MgPdF₆ in #148 was studied in DFT (r2SCAN), where its lattice vibrational entropy at 50 K equals 10.4 J/(mol K), its lattice vibrational entropy at 100 K equals 41.6 J/(mol K), its lattice vibrational entropy at 200 K equals 110.4 J/(mol K), its lattice vibrational entropy at 298 K equals 168.0 J/(mol K), its lattice vibrational entropy at 600 K equals 291.2 J/(mol K) and its lattice vibrational entropy at 1000 K equals 388.8 J/(mol K).
V₃As₂ in #83 ((110) biaxial strain, ε = -3%) was studied in PBEsol+DMFT, where its Sommerfeld coefficient equals 19.660 mJ/(mol K²).
Within DFT (r2SCAN), Mg₂Pd₄CuSb in #166 is found to have an energy above the ground-state hull of 46 meV/atom, an atomisation energy per atom of 3.81 eV per atom, an electronic DOS g(EF) of 0.32 per eV per atom, a band-structure Sommerfeld coefficient γ_band of 6.08 mJ/(mol K²), a density of 8.75 g cm⁻³ and a ΔHf (incl. SOC) of -0.518 eV per atom.
TiSbSe₄ in #12 was studied in r2SCAN+rVV10, where its energy above the ground-state hull equals 38 meV/atom, its atomisation energy per atom equals 3.82 eV per atom, its electronic DOS g(EF) equals 0.36 per eV per atom, its band-structure Sommerfeld coefficient γ_band equals 5.10 mJ/(mol K²), its density equals 5.43 g cm⁻³ and its ΔHf (incl. SOC) equals -0.732 eV per atom.
MoIr₃ in #63 was studied in PBEsol+DMFT, where its Sommerfeld coefficient equals 6.792 mJ/(mol K²).
ZrCo4Ge2 in P42/mnm was studied in DFT (r2SCAN), where its energy above the ground-state hull equals 49 meV/atom, its atomisation energy per atom equals 4.91 eV per atom, its electronic DOS g(EF) equals 0.56 per eV per atom, its band-structure Sommerfeld coefficient γ_band equals 9.31 mJ/(mol K²) and its density equals 8.36 g cm⁻³.
Within DFT (r2SCAN), Ta₄PtSi in #124 is found to have an energy above the ground-state hull of 64 meV/atom, an atomisation energy per atom of 7.54 eV per atom, an electronic DOS g(EF) of 0.87 per eV per atom, a band-structure Sommerfeld coefficient γ_band of 12.30 mJ/(mol K²), a density of 15.59 g cm⁻³ and a ΔHf (incl. SOC) of -0.536 eV per atom.
Within DFT (r2SCAN), Zr4CuN2 in Cmcm is found to have an energy above the ground-state hull of 0.0 meV/atom, an atomisation energy per atom of 6.42 eV per atom, an electronic DOS g(EF) of 0.40 per eV per atom, a band-structure Sommerfeld coefficient γ_band of 6.65 mJ/(mol K²) and a density of 7.08 g cm⁻³.
Within DFT (r2SCAN), NdMnGe in #129 is found to have an energy above the ground-state hull of 0.0 meV/atom, an electronic DOS g(EF) of 0.08 per eV per atom, a band-structure Sommerfeld coefficient γ_band of 0.57 mJ/(mol K²), a density of 6.94 g cm⁻³ and a total magnetization excluding 4f moments of 0.00 μB per formula unit.
CuGa₂ alloyed with Pt at 3 of 7 Cu positions and Pb at 3 of 14 Ga positions was studied in DFT (r2SCAN) (remark: it fails the test of stability), where its volume change on formation from the elements equals -4.41 %, its formation enthalpy equals -0.155 eV/atom and its ΔE vs. competing phases equals 0.16 eV/atom.
Within PBEsol+DMFT, a (100)-oriented surface of ZrNi₂Al₅ in #139 (4.0-Å-thick slab) is found to have a Sommerfeld coefficient of 20.000 mJ/(mol K²).
La₂NiRh₄Ge₃ in #115 was studied in DFT (r2SCAN), where its energy above the ground-state hull equals 38 meV/atom, its atomisation energy per atom equals 5.42 eV per atom, its electronic DOS g(EF) equals 0.56 per eV per atom, its band-structure Sommerfeld coefficient γ_band equals 13.2 mJ/(mol K²) and its density equals 8.82 g cm⁻³.
Zn₃Ir₃Co₂ in #47 ((1,1) superlattice) was studied in PBEsol+DMFT, where its Sommerfeld coefficient equals 61.464 mJ/(mol K²).
Li₂PdGa in #216 was studied in DFT (PBEsol), where its minimum optical phonon frequency ω_min at the Γ point (imaginary modes negative) equals 159.4 1/cm, its directionally averaged linear coefficient of thermal expansion (CTE) at room temperature equals 18.21 10⁻⁶/K, its Grüneisen constant γ at room temperature equals 1.556, its heat capacity Cp at room temperature equals 90.64 J/(mol K) and its entropy (298.15 K) equals 112.00 J/(mol K).
Ba₂Bi₂O₇ in #74 was studied in DFT (r2SCAN), where its Cv(50 K) equals 57 J/(mol K), its Cv(100 K) equals 120 J/(mol K), its Cv(200 K) equals 196 J/(mol K), its Cv(298 K) equals 230 J/(mol K), its Cv(600 K) equals 262 J/(mol K) and its Cv(1000 K) equals 270 J/(mol K).
Li₅Sr₂Mg₂O₂F₉ in #99 was studied in r2SCAN, harmonic, at constant volume, where its CV(298 K) from r2SCAN harmonic phonons equals 410 J/(mol K).
Within DFT (r2SCAN), Ni₈P₂S in #12 is found to have an energy above the ground-state hull of 86 meV/atom, an atomisation energy per atom of 4.60 eV per atom, an electronic DOS g(EF) of 0.55 per eV per atom, a band-structure Sommerfeld coefficient γ_band of 14.3 mJ/(mol K²) and a density of 7.79 g cm⁻³.
Cu₃RuF₈ in #4 was studied in r2SCAN+U, where its energy above the ground-state hull equals 92 meV/atom, its electronic DOS g(EF) equals 0.31 per eV per atom, its band-structure Sommerfeld coefficient γ_band equals 8.9 mJ/(mol K²) and its density equals 4.95 g cm⁻³.
Within PBEsol+DMFT, LaCrO4 in I41/a is found to have a Sommerfeld coefficient of 35.472 mJ/(mol K²).
Within DFT (r2SCAN), BaCe₂PdS₅ in #140 is found to have an energy above the ground-state hull of 92 meV/atom, an atomisation energy per atom of 5.13 eV per atom, an electronic DOS g(EF) of 0.14 per eV per atom, a band-structure Sommerfeld coefficient γ_band of 3.06 mJ/(mol K²) and a density of 5.51 g cm⁻³.
Within DFT (r2SCAN), TiRuSb in #62 is found to have an energy above the ground-state hull of 179 meV/atom, an atomisation energy per atom of 4.96 eV per atom, an electronic DOS g(EF) of 0.66 per eV per atom, a band-structure Sommerfeld coefficient γ_band of 4.65 mJ/(mol K²), a density of 8.45 g cm⁻³ and a ΔHf (incl. SOC) of -0.446 eV per atom.
Within DFT (r2SCAN), Mg₂NiAg in #225 is found to have a minimum optical phonon frequency ω_min at the Γ point (imaginary modes negative) of 108.7 1/cm, a directionally averaged linear coefficient of thermal expansion (CTE) at room temperature of 17.97 10⁻⁶/K, a Grüneisen constant γ at room temperature of 1.826, a heat capacity Cp at room temperature of 96.96 J/(mol K) and an entropy (298.15 K) of 135.04 J/(mol K).
Within r2SCAN+rVV10, La6Bi3TeSe2 in C2/m is found to have an energy above the ground-state hull of 32 meV/atom, an atomisation energy per atom of 5.11 eV per atom, an electronic DOS g(EF) of 0.44 per eV per atom, a band-structure Sommerfeld coefficient γ_band of 12.5 mJ/(mol K²), a density of 7.30 g cm⁻³ and a ΔHf (incl. SOC) of -1.695 eV per atom.
Within r2SCAN+rVV10, amorphous Ge6Te60Se34 (remark: a learned potential made the glass) is found to have a vibrational entropy at 300 K of 5.83 k_B per atom and a ZPVE of 19.7 meV/atom.
Within DFT (r2SCAN), CaAu₅Zn₂ in #71 is found to have an energy above the ground-state hull of 100 meV/atom, an atomisation energy per atom of 3.12 eV per atom, an electronic DOS g(EF) of 0.32 per eV per atom, a band-structure Sommerfeld coefficient γ_band of 6.08 mJ/(mol K²), a density of 12.41 g cm⁻³ and a ΔHf (incl. SOC) of -0.356 eV per atom.
Within PBEsol+DMFT, RhCu₅ in #164 is found to have a Sommerfeld coefficient of 8.466 mJ/(mol K²).
Within DFT (r2SCAN), TiVPd in #129 is found to have an energy above the ground-state hull of 12 meV/atom, an atomisation energy per atom of 4.85 eV per atom, an electronic DOS g(EF) of 0.84 per eV per atom, a band-structure Sommerfeld coefficient γ_band of 5.94 mJ/(mol K²) and a density of 7.58 g cm⁻³.
ZrVGe in #139 was studied in DFT (r2SCAN), where its lattice vibrational entropy at 50 K equals 4.2 J/(mol K), its lattice vibrational entropy at 100 K equals 21.9 J/(mol K), its lattice vibrational entropy at 200 K equals 58.5 J/(mol K), its lattice vibrational entropy at 298 K equals 84.9 J/(mol K), its lattice vibrational entropy at 600 K equals 135.0 J/(mol K) and its lattice vibrational entropy at 1000 K equals 172.5 J/(mol K).
Within DFT (r2SCAN), Cu5Ag2 in I4/mmm is found to have an energy above the ground-state hull of 59 meV/atom, an atomisation energy per atom of 3.54 eV per atom, an electronic DOS g(EF) of 0.28 per eV per atom, a band-structure Sommerfeld coefficient γ_band of 4.62 mJ/(mol K²) and a density of 9.63 g cm⁻³.
La₃PdAg in #2 was studied in DFT (r2SCAN), where its energy above the ground-state hull equals 60 meV/atom, its atomisation energy per atom equals 4.15 eV per atom, its electronic DOS g(EF) equals 0.85 per eV per atom, its band-structure Sommerfeld coefficient γ_band equals 10.00 mJ/(mol K²) and its density equals 7.22 g cm⁻³.
MnGaAl₃ in #74 ((001) biaxial strain, ε = +0.75%) was studied in PBEsol+DMFT, where its Sommerfeld coefficient equals 11.950 mJ/(mol K²).
Within PBEsol+DMFT, TiCuCoAl in F-43m is found to have a Sommerfeld coefficient of 11.156 mJ/(mol K²).